Simulation summary

compound  symmetry  theory  remark  result  measured
cubic Laves phase lanthanum dialuminide (LaAl2)  -  r²SCAN+rVV10, quasi-harmonic to first order, at constant pressure, with the electrons' part, if any  -  C_p(300 K) from r2SCAN 72.0 J/(mol K)  heat capacity 73.71 J/(mol K) (298 K)
CsVSe2  C2/c  PBEsol+DMFT  -  Sommerfeld constant 61.72 mJ/(mol K²)  -
Mg2CoRh9  P4/mmm  r2SCAN  -  distance to the convex hull 66 meV per atom; atomisation energy per atom 4.88 eV atom⁻¹; Fermi-level density of states 0.91 per eV per atom; unenhanced Sommerfeld coefficient γ 25.8 mJ/(mol K²); theoretical density 10.32 g/cc  -
Ti6IrBi  Pm-3  PBEsol+DMFT  -  Sommerfeld constant 29.008 mJ/(mol K²)  -
SrGeN2  I-42d  r2SCAN  -  min. optical phonon freq. at Γ (imag. as negative) 128.8 1/cm; mean linear expansion coefficient α at room temperature 8.489 ×10⁻⁶ K⁻¹; average Grüneisen parameter at room temperature 1.283; heat capacity at room temperature under constant pressure 77.32 J/(mol K); S(298.15 K) 86.20 J/(mol K)  -
L10 MnIr  P4/mmm  r2SCAN  -  heat capacity at constant pressure (T = 300 K) 48.2 J/(mol K); specific heat (300 K) 0.195 J/(g K); molar electronic heat capacity C_e 0.8 J/(mol K)  -
Ca8InAl2  Immm  r2SCAN  -  distance to the convex hull 49 meV per atom; atomisation energy per atom 2.60 eV atom⁻¹; Fermi-level density of states 0.38 per eV per atom; unenhanced Sommerfeld coefficient γ 9.8 mJ/(mol K²); theoretical density 2.31 g/cc  -
ordered Sc0.5In0.5N  Pmmm  PBEsol  -  min. optical phonon freq. at Γ (imag. as negative) 102.8 1/cm; mean linear expansion coefficient α at room temperature 9.356 ×10⁻⁶ K⁻¹; average Grüneisen parameter at room temperature 1.953; heat capacity at room temperature under constant pressure 40.98 J/(mol K); S(298.15 K) 40.62 J/(mol K)  -
Y4NiIn3  P4/mmm  r2SCAN  -  distance to the convex hull 62 meV per atom; atomisation energy per atom 4.08 eV atom⁻¹; Fermi-level density of states 0.54 per eV per atom; unenhanced Sommerfeld coefficient γ 10.16 mJ/(mol K²); theoretical density 6.40 g/cc  -
CaCu2GaS4  I-42m  r2SCAN  -  distance to the convex hull 97 meV per atom; atomisation energy per atom 4.02 eV atom⁻¹; Fermi-level density of states 0.31 per eV per atom; unenhanced Sommerfeld coefficient γ 5.92 mJ/(mol K²); theoretical density 4.03 g/cc  -
amorphous Hf53Y47 oxynitride with 10% N  -  r²SCAN+rVV10  a learned potential made the glass  vibrational entropy at 300 K 2.55 k_B per atom; ZPE 63.2 meV per atom  -
Zr9Mo4S  P63/mmc  r2SCAN  -  distance to the convex hull 26 meV per atom; atomisation energy per atom 5.78 eV atom⁻¹; Fermi-level density of states 0.85 per eV per atom; unenhanced Sommerfeld coefficient γ 27.9 mJ/(mol K²); theoretical density 7.19 g/cc  -
PdAg2Al6  Immm  r2SCAN  -  distance to the convex hull 15 meV per atom; atomisation energy per atom 3.72 eV atom⁻¹; Fermi-level density of states 0.32 per eV per atom; unenhanced Sommerfeld coefficient γ 6.75 mJ/(mol K²); theoretical density 4.96 g/cc  -
CaCdZn2Se4  I-42m  r²SCAN+rVV10, harmonic, at constant volume  -  harmonic phonon specific heat C_ph at 298 K using the r2SCAN functional 190.4 J/(mol K)  -
NiCo3Si4  R3  r2SCAN  -  min. optical phonon freq. at Γ (imag. as negative) 193.1 1/cm; mean linear expansion coefficient α at room temperature 8.838 ×10⁻⁶ K⁻¹; α_⊥c(300 K) 8.742 ×10⁻⁶ K⁻¹; α_c at room temperature 9.029 ×10⁻⁶ K⁻¹; average Grüneisen parameter at room temperature 1.889; heat capacity at room temperature under constant pressure 174.56 J/(mol K)  -
Mg16GaAl12  R3m  r2SCAN  -  distance to the convex hull 20 meV per atom; atomisation energy per atom 2.54 eV atom⁻¹; Fermi-level density of states 0.35 per eV per atom; unenhanced Sommerfeld coefficient γ 23.8 mJ/(mol K²); theoretical density 2.29 g/cc  -
Ba2MgCu3Sn4  P-4m2  r2SCAN  -  distance to the convex hull 69 meV per atom; atomisation energy per atom 3.44 eV atom⁻¹; Fermi-level density of states 0.43 per eV per atom; unenhanced Sommerfeld coefficient γ 10.2 mJ/(mol K²); theoretical density 6.48 g/cc; formation energy with SOC -0.390 eV atom⁻¹  -
Mg2MnTi3S8  R-3m  r2SCAN  -  distance to the convex hull 67 meV per atom; atomisation energy per atom 4.66 eV atom⁻¹; Fermi-level density of states 0.33 per eV per atom; unenhanced Sommerfeld coefficient γ 10.9 mJ/(mol K²); theoretical density 3.00 g/cc  -
La5NiFe4O15  C2/m  r²SCAN+U  -  distance to the convex hull 10 meV per atom; Fermi-level density of states 0.05 per eV per atom; unenhanced Sommerfeld coefficient γ 3.0 mJ/(mol K²); theoretical density 6.72 g/cc  -
Y6PSe3S2  C2/m  r2SCAN  -  distance to the convex hull 0.0 meV per atom; atomisation energy per atom 5.59 eV atom⁻¹; Fermi-level density of states 0.37 per eV per atom; unenhanced Sommerfeld coefficient γ 10.6 mJ/(mol K²); theoretical density 5.24 g/cc  -
SrNb2Si2C  P4/mmm  PBEsol+DMFT  -  Sommerfeld constant 7.254 mJ/(mol K²)  -
Ta4Nb3Re  P4/mmm  r2SCAN  -  distance to the convex hull 24 meV per atom; atomisation energy per atom 7.47 eV atom⁻¹; Fermi-level density of states 0.98 per eV per atom; unenhanced Sommerfeld coefficient γ 18.56 mJ/(mol K²); theoretical density 14.09 g/cc; formation energy with SOC -0.133 eV atom⁻¹  -
CaLaAgZn  F-43m  r2SCAN  -  distance to the convex hull 11 meV per atom; atomisation energy per atom 2.89 eV atom⁻¹; Fermi-level density of states 0.64 per eV per atom; unenhanced Sommerfeld coefficient γ 6.08 mJ/(mol K²); theoretical density 5.64 g/cc  -
Nb7S8  P3m1  r2SCAN  -  distance to the convex hull 54 meV per atom; atomisation energy per atom 5.75 eV atom⁻¹; Fermi-level density of states 0.56 per eV per atom; unenhanced Sommerfeld coefficient γ 20.0 mJ/(mol K²); theoretical density 5.93 g/cc  -